Calculated properties

| formula | method | remark | effective work function [eV] |
|---|---|---|---|
| Rh3Ti on top of alumina | r²SCAN | a learned potential made the glass; this method failed a lab check: effective work function on HfO₂ | 4.451 |
| crystalline Ti3Cd on amorphous HfO2 with 4.5 O/nm² between them | r²SCAN | a learned potential made the glass; this method failed its lab check | 3.633 |